{"formula": "La5YMg6", "sg": "Cmmm", "xc": "r2SCAN", "rigidity modulus [GPa]": 20.7, "modulus of elasticity in tension [GPa]": 51.9, "Poisson ratio (ν)": 0.25, "mass density [g/cm3]": 4.16, "bulk modulus B [GPa]": 35.2, "universal anisotropy index A^U": 2.9}
{"formula": "Sr8Ga2Sn", "sg": "C2/m", "xc": "r2SCAN", "rigidity modulus [GPa]": 11.8, "modulus of elasticity in tension [GPa]": 29.5, "Poisson ratio (ν)": 0.25, "mass density [g/cm3]": 3.70, "bulk modulus B [GPa]": 18.8, "universal anisotropy index A^U": 1.7}
{"formula": "SmNi2As2 (samarium nickel arsenide)", "sg": "P4/nmm", "xc": "r2SCAN", "rigidity modulus [GPa]": 55.4, "modulus of elasticity in tension [GPa]": 146, "Poisson ratio (ν)": 0.32, "mass density [g/cm3]": 8.55, "bulk modulus B [GPa]": 132, "universal anisotropy index A^U": 0.14}
{"formula": "AgZn2Te3 (silver zinc telluride)", "sg": "Cc", "xc": "r2SCAN+rVV10", "rigidity modulus [GPa]": 10.9, "modulus of elasticity in tension [GPa]": 30.5, "Poisson ratio (ν)": 0.40, "mass density [g/cm3]": 5.98, "bulk modulus B [GPa]": 50.9, "universal anisotropy index A^U": 2.1}
{"formula": "AgRhSe2 (silver rhodium selenide)", "sg": "R-3m", "xc": "r2SCAN", "rigidity modulus [GPa]": 18.9, "modulus of elasticity in tension [GPa]": 52.6, "Poisson ratio (ν)": 0.39, "mass density [g/cm3]": 6.86, "bulk modulus B [GPa]": 76.5, "universal anisotropy index A^U": 7.5}
{"formula": "Cs8Au3Br4 (cesium gold bromide)", "sg": "C2/m", "xc": "r2SCAN+rVV10", "rigidity modulus [GPa]": 4.4, "modulus of elasticity in tension [GPa]": 11.6, "Poisson ratio (ν)": 0.32, "mass density [g/cm3]": 4.38, "bulk modulus B [GPa]": 10.8, "universal anisotropy index A^U": 4.7}
{"formula": "Y2Sc2Sn2N", "sg": "I4/mmm", "xc": "r2SCAN", "rigidity modulus [GPa]": 54.2, "modulus of elasticity in tension [GPa]": 135, "Poisson ratio (ν)": 0.24, "mass density [g/cm3]": 5.53, "bulk modulus B [GPa]": 86.2, "universal anisotropy index A^U": 0.55}
{"formula": "CaLa4O13Si3", "sg": "P63", "xc": "r2SCAN", "rigidity modulus [GPa]": 54.4, "modulus of elasticity in tension [GPa]": 142, "Poisson ratio (ν)": 0.31, "mass density [g/cm3]": 5.12, "bulk modulus B [GPa]": 121, "universal anisotropy index A^U": 0.10}
{"formula": "Nb-Pd-Ga compound NbPd6Ga", "sg": "P4/mmm", "xc": "r2SCAN", "rigidity modulus [GPa]": 81.5, "modulus of elasticity in tension [GPa]": 214, "Poisson ratio (ν)": 0.31, "mass density [g/cm3]": 11.1, "bulk modulus B [GPa]": 193, "universal anisotropy index A^U": 0.33}
{"formula": "GeLa2NSr", "sg": "P4/mmm", "xc": "r2SCAN+rVV10", "rigidity modulus [GPa]": 44.2, "modulus of elasticity in tension [GPa]": 109, "Poisson ratio (ν)": 0.24, "mass density [g/cm3]": 5.90, "bulk modulus B [GPa]": 69.2, "universal anisotropy index A^U": 0.22}
{"formula": "Mg-Rh-Zn compound Mg5Rh6Zn", "sg": "Immm", "xc": "r2SCAN", "rigidity modulus [GPa]": 68.2, "modulus of elasticity in tension [GPa]": 175, "Poisson ratio (ν)": 0.29, "mass density [g/cm3]": 7.69, "bulk modulus B [GPa]": 136, "universal anisotropy index A^U": 0.31}
{"formula": "Ta7Nb12N20 (tantalum niobium nitride)", "sg": "P-6m2", "xc": "r2SCAN", "rigidity modulus [GPa]": 227, "modulus of elasticity in tension [GPa]": 556}
{"formula": "InAl2Sb3", "sg": "Cc", "xc": "r2SCAN+rVV10", "rigidity modulus [GPa]": 28.7, "modulus of elasticity in tension [GPa]": 73.0, "Poisson ratio (ν)": 0.27, "mass density [g/cm3]": 4.80, "bulk modulus B [GPa]": 53.6, "universal anisotropy index A^U": 0.50}
{"formula": "AlCrWO6 (aluminum chromium tungsten oxide)", "sg": "P-31c", "xc": "r2SCAN+U", "rigidity modulus [GPa]": 126, "modulus of elasticity in tension [GPa]": 316, "Poisson ratio (ν)": 0.25, "mass density [g/cm3]": 6.66, "bulk modulus B [GPa]": 207, "universal anisotropy index A^U": 0.16}
{"formula": "Hf3MoC4 (hafnium molybdenum carbide)", "sg": "R-3m", "xc": "r2SCAN", "rigidity modulus [GPa]": 202, "modulus of elasticity in tension [GPa]": 485, "Poisson ratio (ν)": 0.20, "mass density [g/cm3]": 11.9, "bulk modulus B [GPa]": 271, "universal anisotropy index A^U": 0.04}
{"formula": "YInSe2 (yttrium indium selenide)", "sg": "R3m", "xc": "r2SCAN+rVV10", "rigidity modulus [GPa]": 20.7, "modulus of elasticity in tension [GPa]": 53.2, "Poisson ratio (ν)": 0.29, "mass density [g/cm3]": 5.32, "bulk modulus B [GPa]": 41.2, "universal anisotropy index A^U": 0.18}